Within r2SCAN meta-GGA, the (110) surface plane of RbBaHgBi (#216) (11.9 Å thick film) is found to have a surface electron affinity (EA) of 1.89 eV. The (101) surface of ZnGa2GeN4 (I-42m) (ending in half a plane of Zn over N, from the bulk band edges) was studied in r2SCAN meta-GGA, where its surface electron affinity (EA) equals 3.81 eV. Within HSE06 hybrid DFT, the (101) surface plane of InAsS<sub>3</sub> (#62) (As termination above S and S, from the bulk band edges) is found to have a surface electron affinity (EA) of 4.08 eV. The (11-20) surface of Hg2ZnTe3 (P3m1) (9.0 Å film) was studied in r2SCAN meta-GGA, where its surface electron affinity (EA) equals 4.02 eV. Within r2SCAN+rVV10, the (110) surface plane of Ag<sub>2</sub>Al<sub>2</sub>Te<sub>3</sub>Se (#5) (Te termination above Al, Te and Al, from the bulk band edges) is found to have a surface electron affinity (EA) of 3.97 eV. Within HSE06 hybrid DFT, the (110) surface plane of Ba<sub>5</sub>Ru<sub>2</sub>O<sub>9</sub>(O<sub>2</sub>) (#15) (Ba (out of Ba<sub>3</sub>Ru<sub>2</sub>) termination above O, half a layer of O, 2 O, Ba<sub>2</sub>Ru<sub>2</sub> (out of Ba<sub>3</sub>Ru<sub>2</sub>) and 2 O, from the bulk band edges) is found to have a surface electron affinity (EA) of 1.57 eV. Within HSE06 hybrid DFT, the (010) surface plane of copper(II) hexafluorozirconate (#2) (F termination above 2 F, from the bulk band edges) is found to have a surface electron affinity (EA) of 5.31 eV. The (110) surface plane of CuGaSeS (#9) (Se termination above Ga, from the bulk band edges) was studied in HSE06 hybrid DFT, where its surface electron affinity (EA) equals 3.97 eV. The (010) surface plane of Tl<sub>2</sub>Cu<sub>2</sub>ZrS<sub>4</sub> (#12) (5.6 Å thick film) was studied in DFT-LDA, where its surface electron affinity (EA) equals 3.76 eV. An ultrathin sheet of Y<sub>2</sub>CI<sub>2</sub> (#166) (layer count 2) was studied in HSE06+D3, where its surface electron affinity (EA) equals 4.43 eV. The (0001) surface plane of yttrium dioxymonocyanamide (#164) (O termination above Y, from the bulk band edges) was studied in HSE06 hybrid DFT, where its surface electron affinity (EA) equals 1.58 eV. The (001) surface plane of wolframite-type magnesium molybdate (#13) (O termination above O and MgMo, from the bulk band edges) was studied in HSE06 hybrid DFT, where its surface electron affinity (EA) equals 5.01 eV.